[r2SCAN+rVV10] rhombohedral Bi₇Te₈Se₂Cl₂ in #166: ΔE_f = -0.41 eV atom⁻¹
[r²SCAN] tetragonal Mg₂Pt₈As in #123: ΔE_f = -0.56 eV atom⁻¹
[r²SCAN] tetragonal Ti₂RhZn in #123: ΔE_f = -0.48 eV atom⁻¹
[PBEsol] tetragonal CsRbNa₂Se₂ in #99: ΔE_f = -1.09 eV atom⁻¹
[r2SCAN+rVV10] monoclinic TaSnS₃Se in #6: ΔE_f = -0.81 eV atom⁻¹
[PBEsol] SrNbS3 in Pm-3m: ΔE_f = -1.40 eV atom⁻¹
[r2SCAN+rVV10] orthorhombic PaIBr₂ in #44: ΔE_f = -1.40 eV atom⁻¹
[r²SCAN] tetragonal AlPtNiZn in #119: ΔE_f = -0.67 eV atom⁻¹